BiMg6Sb [Amm2] was studied in r2SCAN+rVV10, where its cell volume equals 393.6 Å³ and its number of formula units Z equals 2.
I5PPu4 [C2/m] was studied in r2SCAN+U, where its conventional cell volume equals 734.0 Å³ and its number of atoms in the cell equals 20.